DFT results

Within r2SCAN meta-GGA, C on the O site next to Zr on the Si site in α-quartz silicon(IV) oxide (remark: C_O–Zr_Si(-1) has rearranged away from the named sites; C_O–Zr_Si(-2) has rearranged away from the named sites) is found to have a transition level above valence band (-1/-2) of 4.13 eV.
Within r2SCAN+U, Ca2FeO3Cl (101) (space group #129) (terminated by O over Fe) is found to have a filled surface states above valence top of 0.25 eV, an empty surface states below conduction bottom of 0.31 eV and a tensile surface stress averaged over directions of 1.9 N/m.
Within r2SCAN with spin–orbit coupling, Hf3Fe2Ru (space group P4/mmm) is found to have an orbital moments (spins along c, Fe) of 0.013 μB.
Within r2SCAN meta-GGA, olivine-type CaYGaO4 (at 300 K) is found to have a cubic forces at classical thermal displacements percent of harmonic of 17, a four phonon percent of heat carrying phonons scattering of 3 and a tunnelling percent of conductivity of 5.
Cu2TlGaS4 (space group #82) was studied in DFT-LDA, where its volume equals 19.5 Å³/atom.
Within r2SCAN+rVV10, Ca5Bi3F (space group #140) is found to have a highest phonon frequency of 316 cm-1, a highest longitudinal phonon frequency at gamma of 314 cm-1, a mean phonon frequency of 138 cm-1, a Debye temperature of the mean phonon frequency of 264 K, a widest phonon gap of 39 cm-1 and a zero point energy of 25.6 meV/atom.
La3TaO7 (space group #2) was studied in HSE06 hybrid DFT, where its electronic permittivity equals 4.13, its refractive index equals 2.03, its birefringence equals 0.031, its reflectance below the gap equals 0.116 and its electronic polarisability equals 20.5 Å³ per formula unit.
Within r2SCAN meta-GGA, SrHfTeO6 (space group P-31c) is found to have a mean Bader charge (Sr) of 1.72 e, a mean Bader charge (Hf) of 2.71 e, a mean Bader charge (Te) of 3.43 e and a mean Bader charge (O) of -1.31 e.
Within r2SCAN+rVV10, PtTiSe4 (space group #10) is found to have an exfoliation energy of 21.4 meV/Å², an exfoliation energy of 79 meV/atom and a layer ionisation energy of 5.33 eV.
Within r2SCAN+D4, hexagonal GST147 is found to have a net magnetic moment of 0.00 μB/atom.
Sc3HfIrPt3BiSb3 (space group #160) was studied in r2SCAN meta-GGA, where its density equals 10.67 g/cm³, its energy above competing phases equals 23 meV/atom and its cohesive energy equals 5.53 eV/atom.
C13H9Fe2NO6S (space group #2) was studied in r2SCAN+rVV10, where its energy above hull equals 296 meV/atom, its cohesive energy equals 5.22 eV/atom and its density equals 1.91 g/cm³.